{"compound": "monoclinic As2Te3", "space_group": "P21/m", "method": "r2SCAN+rVV10", "layer electron affinity [eV]": 4.21, "layer thickness between outermost nuclei [Å]": 7.12, "layer spacing in the crystal [Å]": 10.06, "shortest contact between layers [Å]": 3.87}